Simulation summary

Ni2Cu3 [P-3m1, #164] by PBEsol => volume of the conventional unit cell 61.39 Å³, number of formula units Z 1
Rb3PaPu2S6 [C2/m, #12] by r²SCAN+rVV10 => unit cell volume (Z = 2) 680.9 Å³, volume per atom 28.37 Å³
AgCuIn2Te4 [I-42m, #121] by N12 => unit-cell volume 506.3 Å³, number of atoms in the cell 16
Li3HF2 [C2/c, #15] by LDA => unit cell volume 186.5 Å³, number of atoms in the cell 24
SnGeSe3 [P21/c, #14] by rVV10 => unit cell volume 569.8 Å³, number of formula units Z 4
BeCd2S2Se [P3m1, #156] by PBE => cell volume V (Z = 1) 138.8 Å³
Li4Nd3Ge4 [Immm, #71] by r²SCAN => volume of the unit cell 445.9 Å³, number of atoms in the cell 22, volume per atom 20.27 Å³
Ca3Zn3Te2O12 [Ia-3d] by r²SCANh => unit cell volume 1976 Å³, number of atoms in the cell 160
Ba8CuAu3 [C2/m] by PBEsol => conventional cell volume (Z = 2) 927.7 Å³, volume per atom 38.65 Å³
Ga2AlAs3 [P3m1, #156] by rVV10 => volume of the conventional unit cell 144.6 Å³, number of atoms in the cell 6
NaLi2Bi [Immm, #71] by PBEsol+SOC => cell volume V 167.5 Å³, number of atoms in the cell 8, volume per atom 20.94 Å³
Rb2KNaPb4Sb4 [Cm] by r²SCAN => conventional cell volume 920.0 Å³, number of formula units Z 2, volume per atom 38.33 Å³
GaGe2As [R3m] by r²SCAN+rVV10 => cell volume (hexagonal axes) 542.6 Å³, number of atoms in the cell 24
WTi3S4Se4 [R3m, #160] by PBEsol => unit cell volume (hexagonal axes, 36 atoms) 698.2 Å³, volume per atom 19.39 Å³
NaMnSb [P4/nmm, #129] by PBE (remark: not the ground state) => volume of the conventional unit cell 146.4 Å³, number of formula units Z 2, volume per atom 24.40 Å³
Cu2Sb [P4/nmm, #129] by PBEsol => volume of the conventional unit cell (6 atoms) 94.56 Å³, volume per atom 15.76 Å³
ordered Ge0.625Si0.375 [P3m1, #156] by Tersoff (force field) => unit cell volume 172.8 Å³, number of atoms in the cell 8
SnPbGe2 [R3m, #160] by PET-OMat-S (machine-learned potential) => unit cell volume (hexagonal axes, 12 atoms) 381.3 Å³
Sc2Ti2O7 [Fd-3m, #227] by CHGNet 0.3.0 (machine-learned potential) => conventional cell volume 961.4 Å³, number of formula units Z 8
CsAuZn [R-3m, #166] by r²SCAN => conventional cell volume (hexagonal axes, Z = 6) 621.0 Å³
Zn2SeS [P-4m2, #115] by Stillinger-Weber (force field) => unit cell volume 85.91 Å³, number of formula units Z 1, volume per atom 21.48 Å³
HfTi2Co2Li3 [Ama2, #40] by PBEsol => unit cell volume (32 atoms) 477.6 Å³, volume per atom 14.93 Å³
MgTi2N3 [P-3m1, #164] by r²SCAN => unit cell volume (Z = 1) 57.90 Å³
InAlSb2 [R3m, #160] by HSE06 => unit cell volume (hexagonal axes) 770.9 Å³, number of formula units Z 6, volume per atom 32.12 Å³
Ca15Eu(O2)16 [Amm2, #38] by r²SCAN => volume of the unit cell 1161 Å³, number of atoms in the cell 96
Mg2ZnAs2 [I4/mmm, #139] by PBE => cell volume V (10 atoms) 237.3 Å³
ZnPd3 [I4/mmm] by PET-OMat-S (machine-learned potential) => unit-cell volume 119.9 Å³, number of atoms in the cell 8
Ta5Rh [C2/m] by r²SCAN+rVV10 => unit cell volume (12 atoms) 204.5 Å³, volume per atom 17.04 Å³
inverse Heusler Fe2CoSi by r²SCAN => volume of the unit cell (16 atoms) 172.5 Å³
Ti4RuAg [P4/mmm, #123] by PET-OMat-S (machine-learned potential) => conventional cell volume 98.68 Å³, number of atoms in the cell 6
Cd3ZnTe4 [I-42m, #121] by Stillinger-Weber (force field) => unit cell volume 520.1 Å³, number of formula units Z 2
Cd6S5Se [C2/m, #12] by PBE => volume of the unit cell (Z = 2) 507.0 Å³